Simulation summary

compound	space group	theory	remark	result
LiBa<sub>3</sub>RuNb<sub>4</sub>O<sub>15</sub>	Pmc2<sub>1</sub>	r2SCAN	the magnetic order is undecided	total spin moment 1.00 μB per formula unit
DyFe2Co3	P63mc	r2SCAN	4f moments left out	net magnetic moment 10.3 μB per formula unit
tetragonal BaO<sub>2</sub>	-	HSE06	-	total magnetic moment 0.00 μB per formula unit
FePd	Pm-3m	PBEsol	not the ground state	net moment 3.44 μB/formula unit
(BrOF<sub>2</sub>)(AsF<sub>6</sub>)	Pna2<sub>1</sub>	r2SCAN+rVV10	-	net moment 0.00 μB/formula unit
VNiC	P-62m	HSE06	another spin order may be lower	magnetic moment 0.98 μB per formula unit
Fe<sub>2</sub>CoNi	P4/mmm	LDA	-	net magnetic moment 4.62 μB per formula unit
CrSeI	Pmmn	rVV10	-	total magnetic moment 3.0 μB per formula unit
FeSi	F-43m	WC	another spin order may be lower	magnetic moment per formula unit 1.31 μB
TaWCo<sub>3</sub>Cu	R3m	r2SCAN	another spin order may be lower	total magnetic moment 6.38 μB/formula unit
Mg<sub>2</sub>ZrO<sub>3</sub>	R-3	r2SCAN	the magnetic order is undecided	net moment per formula unit 0.33 μB
Ba16TiOsW6O40	Cm	HSE06	-	magnetic moment per formula unit 0.00 μB
MgAuZn	P4/nmm	r2SCAN	-	total spin moment 0.00 μB per formula unit
Mn<sub>2</sub>B<sub>6</sub>O<sub>11</sub>	P4bm	r2SCAN+U	-	net moment per formula unit 0.00 μB
MgMn<sub>2</sub>O<sub>4</sub>	I4<sub>1</sub>/a	r2SCAN+U	-	net magnetic moment 0.00 μB per formula unit
Al2GeSe	I-42d	HSE06	-	magnetic moment per formula unit 0.00 μB
NpB2	P6/mmm	rMS-RPBEl	-	total magnetic moment 0.00 μB/formula unit
Cu<sub>2</sub>ZnSiS<sub>4</sub>	Pc	r2SCAN	-	magnetic moment 0.00 μB per formula unit
olivine Co<sub>2</sub>SiO<sub>4</sub>	-	LAK	in its own antiferromagnetic order	net magnetic moment 0.00 μB per formula unit
TiAg<sub>2</sub>Al	P4/mmm	r2SCAN	another spin order may be lower	net magnetic moment 1.23 μB per formula unit
Cs<sub>2</sub>TeF<sub>6</sub>	R3m	r2SCAN	-	net moment 0.00 μB/formula unit
cubic Laves phase PuPt<sub>2</sub>	-	rev-vdW-DF2	-	magnetic moment 5.10 μB/formula unit
Tm<sub>2</sub>ZrNi<sub>2</sub>	C2/m	r2SCAN	4f moments left out	magnetic moment 0.37 μB/formula unit
TiCo<sub>7</sub>	Fm-3m	LDA	-	magnetic moment 7.82 μB/formula unit